First-principles data

r²SCAN+U run on SrAg2FeF8 in P2/m finished: shear modulus μ = 17.6 GPa, Young modulus = 46.4 GPa, Poisson ratio (ν) = 0.32, volumetric mass density = 4.95 g cm⁻³, bulk modulus −V(∂P/∂V) = 30.2 GPa, universal anisotropy index (5G_V/G_R + K_V/K_R − 6) = 3.8